{"compound": "rhombohedral Cl2 Co1 O8", "space_group": "R3̄", "system": "two-dimensional structure, number of layers: 1", "method": "r2SCAN+rVV10", "magnetization M [μ_B/atom]": 0.3}
{"compound": "monoclinic Ag2 Al1 Sc8", "space_group": "C2/m", "method": "r²SCAN", "magnetization M [μ_B/atom]": 0.0}